Calculated properties

| crystal | symmetry | theory | remark | calculated band gap Eg [eV] |
|---|---|---|---|---|
| Dy₂CeRb₃S₆ | C2/m, #12 | HSE06 | 4f levels left out | 2.95 |